Calculated properties

TaIrSi (space group F-43m); BLYP; cell volume V (12 atoms): 218.9 Å³
RbIr2As2 (space group I4/mmm, tetragonal); r²SCAN; cell volume V (Z = 2): 227.6 Å³; volume per atom: 22.76 Å³
K3SiF7 (space group R-3); PBE; cell volume (hexagonal axes): 551.4 Å³; number of formula units Z: 3
Mg2SSe (space group P-4m2); WC; cell volume: 97.18 Å³; number of atoms in the cell: 4
tetragonal lanthanum vanadate; HSE06; cell volume: 363.1 Å³; number of formula units Z: 4
YWC2 (space group Pnma, orthorhombic); PBEsol; cell volume (Z = 4): 203.4 Å³
SnSi5C6 (space group Cm, monoclinic); GFN1-xTB (tight binding); unit cell volume: 276.7 Å³; number of formula units Z: 2; volume per atom: 11.53 Å³
Al3NO3 (space group R-3m, rhombohedral); r²SCAN; cell volume V (hexagonal axes): 381.3 Å³; number of formula units Z: 6